Computed values

According to DFT-PBE, BaSc(BO3)(CO3) (No. 161) has a V/N of 13.3 Å³/atom.
At the DFT-PBEsol level, HgZn2SSe2 (No. 119) shows a directionally averaged hole effective mass (harmonic mean) of 0.118 m0, a VRH shear modulus G of 23.38 GPa, an isotropic Young's modulus in the Voigt–Reuss–Hill (VRH) scheme of 62.54 GPa, a C11 of 101.7 GPa and a C12 of 34.73 GPa.